First-principles data

Calculations on Al6PSb5 in Pmmm (pressurized to 6 GPa) with r²SCAN yield a longest P bond length in the first coordination shell of 2.569 Å and a (V − V0)/V0 of -8.000 %.
Calculations on zinc-blende ZnSe in F-43m (+0.75% uniaxial strain along [110]) with GGA-PBEsol yield a lowest optical-branch frequency at the BZ center (negative for an imaginary mode) of 207.2 cm-1.
Calculations on CaNi6P4 in P-6m2 with r²SCAN yield an average net Bader charge per Ca atom of 1.32 e, an average net Bader charge per Ni atom of 0.16 e and an average net Bader charge per P atom of -0.57 e.
With r²SCAN, we obtain for Ni5SiBi in P4/mmm a spectral width of the indefinite-permittivity range of 0.00 eV and an interband ε2 averaged over 800–2500 nm of 49.
Calculations on SmN (samarium(III) nitride) in Fm-3m with r²SCAN yield a compression modulus of 158 GPa.
With HSE, we obtain for Y3AlTe6 in R-3 (pressurized to 4 GPa) a (V − V0)/V0 of -9.195 %.
With HSE, we obtain for a complex of an yttrium-for-lanthanum substitution and an yttrium-for-lanthanum substitution in A-type lanthanum sesquioxide (remark: shallow levels aren't counted) a highest stable charge state q_max of 1 e and a most negative thermodynamically stable charge state of -1 e.
With r²SCAN, we obtain for Sc6CrSb2 in P-62m an average net Bader charge per Sc atom of 1.24 e, an average net Bader charge per Cr atom of -3.11 e and an average net Bader charge per Sb atom of -2.16 e.
Calculations on CaRh3GaSi in P-6m2 with r²SCAN yield a compression modulus of 151 GPa.
Calculations on C26H20MnN10O4S2 in P-1 with r²SCAN+rVV10 yield a formation energy relative to the convex hull of 257 meV atom⁻¹, a cohesive energy Ec of 5.12 eV per atom and a crystal density of 1.63 g/cm3.
Calculations on TiNbVN3 in Cm with LDA (remark: doubtful: it includes the strain energy of another functional's geometry) yield an E_f of -1.58 eV per atom.
Calculations on GaSCl in Pmn21 (for T = 600 K) with r²SCAN+rVV10 yield a median MFP of heat-carrying phonons of 5.8 nm, a median group velocity of heat-carrying phonons of 2.0 km s⁻¹ and a median lifetime of heat-carrying phonons of 2.6 ps.
With r²SCAN, we obtain for ordered Ba0.5Ca0.5 in P63/mmc (constrained to the BaSr lattice) a ρph(300 K) in the ab plane of 61.40 μΩ-cm, a ρc (phonon-limited, 300 K) of 80.70 μΩ-cm, an electron-phonon mass enhancement parameter λ of 0.338 and an electronic mean free path at room temperature of 4.885 nm.
Calculations on Sr2MgGa4Al3 in P-4m2 with r²SCAN yield a number of 4s electrons per gallium atom in filled states of 1.2, an occupied Ga 4s band center relative to the Fermi level of -6.47 eV, a number of 4p electrons per gallium atom in filled states of 2.6, an occupied Ga 4p band center relative to the Fermi level of -2.60 eV, a number of 3p electrons per aluminum atom in filled states of 2.3 and an occupied Al 3p band center relative to the Fermi level of -3.25 eV.
With r²SCAN, we obtain for Zr6BP2 in P-62m a spectral position of the reflectivity minimum of 400 nm and a reflectivity at the bottom of the spectral dip of 39 %.
Calculations on VFeRhIr in I-4m2 with r²SCAN yield a volume-normalised absorption cross-section of a small spherical particle in water over 400–700 nm of 7.5 μm²/μm³ and a volume-normalised absorption cross-section of a small spherical particle in water over 700–1350 nm of 2.9 μm²/μm³.